| crystal | symmetry | theory | result |
|---|---|---|---|
| Cd$_{3}$GeS$_{4}$ | R3m, No. 160 | DFT (PBE) | unit cell volume (hexagonal axes, Z = 3) 497.8 Å³ |
| BaCaF$_{7}$Ga | P2/c, No. 13 | DFT (r2SCAN) | unit cell volume 556.0 Å³; number of formula units Z 4; volume per atom 13.90 Å³ |
| antifluorite Mg$_{2}$Sn | - | PET-OMat-S (machine-learned potential) | unit-cell volume (12 atoms) 315.2 Å³; volume per atom 26.26 Å³ |
| AgInS$_{2}$ | C2/m, No. 12 | DFT (PBEsol) | cell volume V 188.6 Å³; number of atoms in the cell 8 |
| AgAl$_{2}$Cu$_{2}$ | P4/mbm, No. 127 | EAM (force field) | volume of the conventional unit cell (Z = 2) 155.4 Å³ |
| ZnZr$_{5}$ | P$\bar{6}$2m, No. 189 | PET-OMAD-S (machine-learned potential) | unit cell volume (6 atoms) 125.2 Å³ |
| MoCrC2S2 | P2/m | PET-OMat-S (machine-learned potential) | unit-cell volume 80.57 Å³; number of atoms in the cell 6; volume per atom 13.43 Å³ |
| CoMn2NbO6 | P1 | SevenNet-0 (machine-learned potential) | cell volume V 116.0 Å³; number of atoms in the cell 10 |